crystal, space group, case, method, result
Mn1 O6 Ti1 U1, P312, -, r²SCAN+U, formation energy -2.9 eV/atom
Ca1 O5 Si1 Zr1, P1̄, -, hybrid DFT (HSE06), theoretical least direct gap 6.29 eV
Au2 Si2 Y1, I4/mmm, "wavelength: 633, thickness: 10", DFT-PBE, least plasma energy over polarisations 4.90 eV; reflectance at 633 nm 51 %; plasmonic quality −ε1/ε2 at 633 nm 0.00; lightness L* 78; redness a* 0.00; yellowness b* -1
trinickel silicide, Pm3̄m, -0.8% strain applied along the [111] axis, PET-MAD-S 1.6 (machine-learned potential), "energy relative to the unstrained cell 0.741 meV/atom; uniaxial stress, positive in tension -2.839 GPa"